formula, symmetry, method, "molecular N2 adsorption energy (DFT, r2SCAN) [eV]"
LuAl4 (121), "Imma, no. 74", DFT-r2SCAN, -0.50